r²SCAN+rVV10 gives Pnma YF3(010) on I4/mmm WSi2(101) (remark: an idealized interface; this method failed its lab check) an inverse areal capacitance of the interface with ions free to relax of 6.1 m²/F and a relaxed-ion EOT penalty of 2.1 angstrom.
r²SCAN+rVV10 gives Pnma YAlO3(110) on P63/mmc Ti(0001), which rearranged (remark: an idealized interface; this method failed its lab check) an inverse areal capacitance of the interface with ions free to relax of 0.0 m²/F and a relaxed-ion EOT penalty of 0.0 angstrom.
r²SCAN+rVV10 gives the LaOBr (001)/Mo (100) interface (remark: an idealized interface; this method failed its lab check) an inverse areal capacitance of the interface with ions free to relax of -1.3 m²/F and a relaxed-ion EOT penalty of -0.4 angstrom.